Computed values

According to r2SCAN+rVV10, CuIn$_{2}$Se$_{3}$S [P1] has a volume of 25.0 Å³/atom. At the r2SCAN level, Mo2Au [I4/mmm] (at 20 GPa) shows a volume of 15.0 Å³/atom. According to PET-OMat-S (machine-learned potential), Cd$_{2}$InPN$_{4}$ [Pmn2$_{1}$] has a volume of 13.9 Å³/atom. According to r2SCAN, Y$_{4}$GaScN$_{6}$ [C2/m] has a volume of 13.4 Å³/atom.